Calculated properties

According to rVV10, a free-standing 2D crystal of AgBrCl (No. 11) (1 layer) has a DOS within ~0.2 eV of EF of 1.091 states/eV per atom.
At the WC level, FeB (No. 187) shows a DOS within ~0.2 eV of EF of 0.440 states/eV per atom and an average band velocity magnitude at EF of 3.638 10⁵ m/s.
According to HSE12, Y4Ga2O (I4/mmm) (remark: doubtful: the average over energy may be far from the value at the Fermi level itself, and can even change the other way) has a DOS within ~0.2 eV of EF of 0.127 states/eV per atom.
According to r2SCAN, the (001) surface of Pt2AuAg8 (C2/m) (18.3 Å film) has a DOS within ~0.2 eV of EF of 0.293 states/eV per atom.
According to r2SCAN, HfIrGe (No. 187) has a DOS within ~0.2 eV of EF of 0.608 states/eV per atom, an average band velocity magnitude at EF of 4.415 10⁵ m/s, an intraband plasma frequency ωp (isotropic average) of 4.977 eV, an ωp ∥ c of 5.959 eV, a ρ × λ (directional average) of 10.45 10⁻¹⁶ Ω m² and a basal-plane ρλ of 13.99 10⁻¹⁶ Ω m².
At the GAM level, Cd3Ni4Si (P4/mmm) (at 9 GPa) shows a DOS within ~0.2 eV of EF of 0.411 states/eV per atom.
At the mTASK level, the (110) surface of Ru2Co3Al5 (P4/mmm) (8.2 Å film) shows a DOS within ~0.2 eV of EF of 0.527 states/eV per atom.
According to OFR2, Ti4CSb2P (No. 164) has a DOS within ~0.2 eV of EF of 0.660 states/eV per atom.
At the r²SCAN+rVV10 level, Sc4GaSeS2 (P2/m) shows a DOS within ~0.2 eV of EF of 0.395 states/eV per atom.
According to HSE06, ordered Ta0.5Nb0.5W0.5Mo0.5 (No. 216) (+2.25% uniaxial strain along [001]) has a DOS within ~0.2 eV of EF of 0.582 states/eV per atom, an average band velocity magnitude at EF of 7.999 10⁵ m/s, a strain energy Es of 5.453 meV atom⁻¹ and a uniaxial stress (tension positive) of 5.063 GPa.
According to r2SCAN, V2NbMo (No. 123) (on the lattice of V2NbFe) has a DOS within ~0.2 eV of EF of 1.209 states/eV per atom and an average band velocity magnitude at EF of 4.346 10⁵ m/s.
According to HISS, YGe3 (Cmcm) (at 2 GPa) has a DOS within ~0.2 eV of EF of 0.272 states/eV per atom.